Calculated properties

Crystal; Symmetry; System; Functional; Remark; Result
anti-CdI2-type Ti2O; P-3m1; -; r²SCAN; -; "elastic constant C11 366 GPa; elastic constant C12 98.8 GPa; elastic constant C13 119 GPa; elastic constant C33 378 GPa; elastic constant C44 120 GPa; elastic constant C14 -41.2 GPa"
NiRh₄Zn₂Sn; #123; -; r²SCAN with spin–orbit coupling; -; "anisotropy constant K -0.82 MJ/m³; magnetic anisotropy ΔE -0.57 meV per magnetic atom; spin-only magnetisation 0.25 T"
ScF₃; #182; -; HSE06; -; calculated minimum direct band gap 9.14 eV
amorphous Ta73Ti17Si10 oxide; -; -; r²SCAN+rVV10; "a learned potential made the glass; this method failed its lab check; its conductivities tend to be low"; "harmonic Allen-Feldman heat conductivity at room temperature 0.695 W/mK; thermal diffusivity at room temperature 0.313 mm²/s"
Bi₂Ge₃S₆; #12; holes in the valence band; HSE06 with spin–orbit coupling; -; "thermoelectric power at 600 K and a carrier density of 1e+18 cm⁻³ 212 μV K⁻¹; thermoelectric power at 600 K and a carrier density of 1e+19 cm⁻³ 340 μV K⁻¹; thermoelectric power at 600 K and a carrier density of 1e+20 cm⁻³ 188 μV K⁻¹; thermoelectric power at 600 K and a carrier density of 1e+21 cm⁻³ 54 μV K⁻¹"
Zr₅Ge₄; #193; -; r²SCAN+D3(BJ)-ATM; -; N(E) within ~0.4 eV of E_F 0.479 states/eV per atom
Zr₂Pd₂InSb; #122; at 600 K; r²SCAN; -; "κ_L,a 5.8 W/mK; lattice thermal conductivity along the b axis 5.8 W/mK; κ_ph ∥ c 5.5 W/mK"
Cu₄Ga₃Sn₃; #156; -; r²SCAN; -; "calculated density 7.594 g/cc; mean nearest-neighbour (NN) spacing 2.539 Å; unit-cell parameter a 4.122 Å; lattice parameter c 12.18 Å; mean bond length between the Ga site and its 10 nearest neighbours 2.844 Å"
YbSc₃(BO₃)₄; #2; -; r²SCAN; -; "electron DOS mass m_de 20 mₑ; conduction band effective density of states N_c at room temperature 2.2e+21 cm⁻³; splitting between the lowest CB and the next like-spin CB 3.45 eV; spin splitting between the conduction band edges 3.52 eV; hole mass 3.8 mₑ; m*_DOS,h 2.1 mₑ"
Pnma Ca2Sn(100) on R-3c Ga2O3(10-11); -; -; r²SCAN+rVV10 with HSE06 band edges; -; "valence band offset ΔE_v (positive if lower in Ga₂O₃) 4.38 eV; conduction band offset ΔE_c (positive if lower in Ga₂O₃) 0.12 eV"
Cs₄BeP₂; #166; (10-10)-oriented surface, 8.6 Å film; r²SCAN; -; surface energy γ 0.3 J m-2
Ti₂TaS₅Se; #156; at 3 GPa; MS1; -; N(E) within ~0.2 eV of E_F 0.295 states/eV per atom
La₂Au₃Al₄Sb; #115; -; r²SCAN; -; "reflectance at a wavelength of 450 nm 55 %; reflectance at a wavelength of 550 nm 54 %; reflectance at a wavelength of 633 nm 52 %; reflectance at a wavelength of 650 nm 52 %"
Al₃V₃O₈; #160; (01-12)-oriented surface; r²SCAN; may be polar; surface energy γ 1.9 J m-2
Hf₂CuGa; #38; -; r²SCAN; -; "ε′(633 nm) -2.6; optical dielectric constant (imaginary part, 633 nm) 13"
Fe₅Pt₆Al; #65; -; r²SCAN; -; "DOS(E_F) (with SOC) 0.54 per eV per atom; E_coh (SOC) 5.24 eV atom⁻¹"
Hf₄AlSi; #97; (1 1 2)-oriented surface; r²SCAN+rVV10; -; surface energy γ 2.4 J m-2
CaSnSb; Cmcm; -; r²SCAN+rVV10; -; "ε′(633 nm) -12; optical dielectric constant (imaginary part, 633 nm) 21"
LuV₀.₇₅As₀.₂₅O₄; #141; configurationally random alloy; HSE06; -; "calculated band gap in the presence of spin-orbit coupling 4.72 eV; calculated bandgap bowing coefficient b 0.74 eV"
Sr₂ZnO₃; #62; (1 0 1)-oriented surface, Zn-terminated, with O beneath; r²SCAN; -; outward displacement of the outermost Zn atoms relative to the slab centre -0.19 Å
NbPo2; R3m; -; r²SCAN+rVV10; -; E_form -0.2 eV atom⁻¹
ordered PdSn₀.₂₅Ge₀.₇₅; #6; -; r²SCAN; -; Fermi-level density of states 0.27 per eV per atom
WNi₉Si₂; #123; -; r²SCAN; -; "interband part of Im ε(ω) at a photon energy of 0.5 eV 41; interband part of Im ε(ω) at a photon energy of 0.75 eV 51; interband part of Im ε(ω) at a photon energy of 1 eV 45; interband part of Im ε(ω) at a photon energy of 1.25 eV 46; interband part of Im ε(ω) at a photon energy of 1.5 eV 54; interband part of Im ε(ω) at a photon energy of 2 eV 32"
Rb₂PbHBr₅; #36; -; r²SCAN+rVV10; -; "VBM-referenced center of mass of the occupied H 1s partial DOS -5.82 eV; n(Br 4p) per atom summed over filled states 5.5; VBM-referenced center of mass of the occupied Br 4p partial DOS -1.59 eV"